CaMgSe2 (P4/mmm) was studied in GGA-PBEsol, where its cell volume V (4 atoms) equals 92.05 Å³.

Within r²SCANh, SrCaPbSnO6 (Pc) is found to have a volume of the unit cell of 267.5 Å³ and a number of formula units Z of 2.

Within r2SCAN meta-GGA, Na3MnSc2S6 (C2/m) is found to have a volume of the unit cell of 469.9 Å³ and a number of atoms in the cell of 24.

Within GGA-PBE, ordered Al0.25In0.75P (P-43m) is found to have a volume of the conventional unit cell of 199.0 Å³, a number of atoms in the cell of 8 and a volume per atom of 24.87 Å³.

Within DFT-LDA, SrPd2SiAs (I4mm) is found to have a cell volume V of 181.5 Å³ and a number of atoms in the cell of 10.

Within GGA-PBE, platinum monogermanide (I-4m2) is found to have a conventional cell volume (Z = 2) of 70.41 Å³.

La2CoGe (R3m) was studied in HSE06 hybrid DFT, where its unit cell volume (hexagonal axes, 12 atoms) equals 359.2 Å³.

ZrNi4Zn2Ge (P4/mmm) was studied in optB88-vdW, where its cell volume (Z = 1) equals 105.0 Å³.